First-principles data

Task: estimate the derived from AFQMC on cohesion (with the RPA's size correction) result for GaBe$_{2}$CuS$_{4}$ (I-42m).
Answer: correlation part of the cohesive energy 1.51 eV atom⁻¹

Q: What does derived from AFQMC on cohesion (with the RPA's size correction) give for InCsO$_{2}$ (I-42d)?
A: The correlation part of the cohesive energy is 1.83 eV atom⁻¹.